Computed values

With r2SCAN, we obtain for V5Mo4Pd (P4/mmm) a cell volume (Z = 1) of 143.7 Å³.